| formula | space group | case | method | remark | result |
|---|---|---|---|---|---|
| LaAg2Si2 | #139 | - | r2SCAN | - | frequency of the lowest Γ-point optical mode (negative values denote imaginary frequencies) 93.83 cm^-1 |
| SnGeBi4Te8 | Cm | +3% uniaxial strain along [010], other dimensions held | r2SCAN+D3(BJ) | - | E_strained − E_unstrained 6.278 meV/atom; σ (uniaxial, tension positive) 1.989 GPa |
| half-Heusler HfIrSb | #216 | negative charge carriers (e⁻) | r2SCAN with spin–orbit coupling | - | Seebeck coefficient at 300 K and a carrier concentration of 1e+18 cm⁻³ -307 uV/K; Seebeck coefficient at 300 K and a carrier concentration of 1e+19 cm⁻³ -135 uV/K; Seebeck coefficient at 300 K and a carrier concentration of 1e+20 cm⁻³ -45 uV/K |
| CaCu4Zn4 | #87 | - | r2SCAN | - | reflectance (λ = 450 nm) 57 %; reflectance (λ = 550 nm) 74 %; reflectance (λ = 633 nm) 79 %; reflectance (λ = 650 nm) 80 % |
| ScFe2B2 | I4/mmm | - | r2SCAN with spin–orbit coupling | - | orbital magnetic moment of scandium with spins along c 0.002 μ_B; orbital magnetic moment of iron with spins along c 0.033 μ_B |
| Pd3In2Sb | #63 | - | r2SCAN | - | computed bandgap 0.0 eV |
| Ta2C on β-Ga2O3(100) | - | - | r2SCAN with HSE06 band edges | this method failed its lab check | electron Schottky barrier 0.39 eV; hole Schottky barrier 3.80 eV |
| tricobalt boride (Co3B) | #82 | - | r2SCAN | - | D(E_F) 0.72 per eV per atom |